Q: What does r²SCAN+rVV10 give for Tl3CdSbO5 in P1?
A: The volume of the unit cell is 376.8 Å³, the number of formula units Z is 2 and the volume per atom is 18.84 Å³.

Q: What does GGA-PBEsol give for Ca2Cu2AsSb in P-6m2?
A: The volume of the unit cell (6 atoms) is 125.5 Å³ and the volume per atom is 20.92 Å³.